| Formula | Symmetry | Case | Method | δIS (Sn, rel. to CaSnO3 or SnO2) [mm/s] | Mössbauer quadrupole splitting of tin [mm/s] | Electric field gradient (EFG) Vzz at tin nuclei [×10²¹ V/m²] | Sn quadrupolar asymmetry parameter ηQ |
|---|---|---|---|---|---|---|---|
| Rb2SnAs2 | Ibam | 119Sn Mössbauer spectrum | r2SCAN+rVV10 | 1.72 | 0.04 | -0.51 | 0.56 |